First-principles data

compound  space group  system  method  remark  result
monoclinic InGa2AlO6  C2/c  -  DFT-r2SCAN  -  energy separation to the next conduction band at the CBM 3.49 eV; closest approach in energy of the top valence band to the next lower band around the VBM 0.29 eV; hole effective mass in the lightest direction 0.89 m_e; hole effective mass in the heaviest direction 26.11 m_e; magnitude of the exchange splitting of the valence band edge 0.00 eV; energy separation between the highest and second-highest valence bands at the VBM k-point 0.56 eV
tetragonal Cd4Co  I4/m  under biaxial strain of +2.25% in the (001) plane  DFT-PBEsol  -  ε⊥ (normal to the (001) plane) -1.812 %
tetragonal Mn2TiO4  P4322  -  r²SCAN+U  -  me* 3.90 m_e
tetragonal WPd6Ga  P4/mmm  -  DFT-r2SCAN  -  elastic stiffness C11 284 GPa; elastic stiffness C12 163 GPa; elastic stiffness C13 159 GPa; elastic stiffness C33 275 GPa; elastic stiffness C44 92.8 GPa; elastic stiffness C66 108 GPa
Ba2ZrS4  I4/mmm  -  r²SCAN+rVV10  -  B/G 1.95; longitudinal elastic wave velocity (vl) 4.99 km/s; S-wave velocity VS 2.75 km/s; Debye velocity 3.07 km/s; θ_Debye 302 K; minimum phonon thermal conductivity 0.64 W/m-K
cubic Pb2CoVO6  Fm-3m  fixed Pb2CoNbO6 cell  PBEsol+DMFT  -  largest screened d-shell local moment in the paramagnetic phase 3.689 μB; maximum instantaneous local moment of a d shell 3.731 μB
orthorhombic SrNi2GeN  Cmcm  -  DFT-r2SCAN  -  n(Ni 3d) per atom summed over filled states 8.7; occupied Ni 3d band center relative to the Fermi level -2.41 eV; n(Ge 4s) per atom summed over filled states 1.6; occupied Ge 4s band center relative to the Fermi level -9.32 eV; n(Ge 4p) per atom summed over filled states 3.3; occupied Ge 4p band center relative to the Fermi level -3.45 eV
rhombohedral Zr2V3W  R-3m  -  DFT-r2SCAN  -  net magnetization 0.1 Bohr magnetons per atom
trigonal ScCrTeO6  P-31c  300 K  r²SCAN+U  -  frequency below which phonons contribute 50% of κL in 100 nm grains 114 cm^-1; frequency below which phonons contribute 90% of κL in 100 nm grains 281 cm^-1
monoclinic Na2Cd(SO4)2·4H2O  P21/c  -  DFT-HSE06  -  calculated Eg^dir 6.40 eV; calculated energy gap including spin-orbit interaction 6.32 eV
WAl5  P6322  Sb substituting for W, 1 in 8  optB88-vdW  doubtful: it includes the strain energy of another functional's geometry  substitution energy E_sub 3.9 eV
rhombohedral Sc2Fe3Ga  R-3m  -  DFT-r2SCAN  -  heat of formation -0.3 eV atom⁻¹